Calculated properties

Compound  Space group  Method  Result
gallium antimonide–In0.6875Ga0.3125As0.6875Sb0.3125 heterointerface grown on InAs(001)  -  HSE06 + SOC  conduction band offset Ec(In0.6875Ga0.3125As0.6875Sb0.3125) − Ec(GaSb) -0.750 eV; valence band offset Ev(GaSb) − Ev(In0.6875Ga0.3125As0.6875Sb0.3125) 0.320 eV; calculated bandgap of GaSb 0.610 eV; calculated bandgap of In0.6875Ga0.3125As0.6875Sb0.3125 0.180 eV
Mg5Ag6Al  No. 71  r2SCAN  ħω_p 7.29 eV; r.m.s. Fermi speed 12.1 ×10⁵ m/s; λ × ρ0 11.6 ×10⁻¹⁶ Ω m²; lowest plasma frequency ωp 7.03 eV; largest principal plasma frequency 7.49 eV; ρλ product along the best axis 10.9 ×10⁻¹⁶ Ω m²